Calculated properties

Formula  Space group  Case  Theory  Result
rhombohedral LaKSTe  R3m, No. 160  -  DFT-PBEsol  highest zone-centre vibration of the computed cell 208.6 cm⁻¹
tetragonal germanium selenide  P4/nmm, No. 129  with the lattice vectors of GeS  optB88-vdW  highest zone-centre vibration of the computed cell 109.0 cm⁻¹
orthorhombic Pt4La4Sb3As  Imm2, No. 44  -  MACE-MPA-0 (machine-learned potential)  highest zone-centre vibration of the computed cell 183.3 cm⁻¹
monoclinic zirconium disulfide  P21/c, No. 14  -  GFN1-xTB (tight binding)  highest zone-centre vibration of the computed cell 372.9 cm⁻¹
trigonal RuHfBr6  P-31m, No. 162  -  r²SCAN+D3(BJ)  highest zone-centre vibration of the computed cell 248.8 cm⁻¹
monoclinic W2GaCuO8  C2/c, No. 15  -  DFT-PBEsol  highest zone-centre vibration of the computed cell 857.9 cm⁻¹
tetragonal CoVAs  P4/nmm, No. 129  -  N12  highest zone-centre vibration of the computed cell 320.8 cm⁻¹
La2AuZn3  Pmm2  -  MACE-MPA-0 (machine-learned potential)  highest zone-centre vibration of the computed cell 133.2 cm⁻¹
orthorhombic AlLaS2  Pmn21, No. 31  -  DFT-r2SCAN  highest zone-centre vibration of the computed cell 418.9 cm⁻¹
monoclinic scandium monogermanide  P21/m, No. 11  -  PET-OMAD-S (machine-learned potential)  highest zone-centre vibration of the computed cell 276.8 cm⁻¹
triclinic vanadium pentoxide  P-1, No. 2  6 GPa  DFT-HSE06  highest zone-centre vibration of the computed cell 1089 cm⁻¹
cubic GaIrHfMg  F-43m, No. 216  -  MACE-MPA-0+D3(BJ) (machine-learned potential)  highest zone-centre vibration of the computed cell 341.1 cm⁻¹
monoclinic YGe  P21/m, No. 11  -  SevenNet-0 (machine-learned potential)  highest zone-centre vibration of the computed cell 162.2 cm⁻¹
Cs2NaAlH6  Fm-3m  -  DFT-PBEsol  highest zone-centre vibration of the computed cell 1415 cm⁻¹
monoclinic Tl2LaAcSe3S  Pm, No. 6  -  DFT-HSE06  highest zone-centre vibration of the computed cell 207.4 cm⁻¹; energy of mixing from AcLaTl2Se4 and AcLaTl2S4 in the P2/m structure 2.097 meV/atom
tetragonal PbSr2BaSb2O  I4mm, No. 107  -  SevenNet-0 (machine-learned potential)  highest zone-centre vibration of the computed cell 250.5 cm⁻¹
Mn3FeSn2F12  C2  -  MACE-MPA-0 (machine-learned potential)  highest zone-centre vibration of the computed cell 360.4 cm⁻¹
monoclinic SnCa2S3  C2/c, No. 15  with the lattice vectors of Sr2SnS3  DFT-r2SCAN  highest zone-centre vibration of the computed cell 226.3 cm⁻¹
Ba4TeS3  Pm-3m  -  DFT-r2SCAN  highest zone-centre vibration of the computed cell 152.4 cm⁻¹; energy of mixing from BaTe and BaS in the Fm-3m structure 76.68 meV/atom
chalcopyrite silver indium sulfide  I-42d, No. 122  -  PET-OMAD-S (machine-learned potential)  highest zone-centre vibration of the computed cell 311.5 cm⁻¹
monoclinic Ga3AlN2PAs  Cm, No. 8  -  DFT-PBEsol  highest zone-centre vibration of the computed cell 553.9 cm⁻¹; energy of mixing from Ga4N2PAs and Al4N2PAs in the I-42m structure -2.184 meV/atom
tetragonal PtPd2Fe  P4/mmm, No. 123  -  EAM (force field)  highest zone-centre vibration of the computed cell 242.0 cm⁻¹; energy of mixing from FePt3 and FePd3 in the Pm-3m structure 40.48 meV/atom
Sc2Ga2InN5  Immm  -  DFT-HSE06  highest zone-centre vibration of the computed cell 693.0 cm⁻¹